Simulation summary

sX-LDA predicts that the (001) surface of RhAsS (P213) (11.5 Å film) has a surface electron affinity χ of 4.87 eV. HSE06 gives the (010) surface of M-type GdTaO4 (C2/c) (ending in 2 O over Gd, from the bulk band edges) a surface electron affinity χ of 2.71 eV.